We ran r2SCAN on HfTa$_{5}$Mo$_{4}$ in No. 123 and found that its B$_{0}$ is 207 GPa.